cubic Ta2TcOs (Fm-3m, No. 225) | DFT (r2SCAN) | volume of the unit cell: 254.1 Å³ | number of formula units Z: 4 | volume per atom: 15.88 Å³
trigonal Mo4S3Te5 (P3m1, No. 156) | rev-vdW-DF2 | volume of the unit cell: 272.4 Å³ | number of formula units Z: 1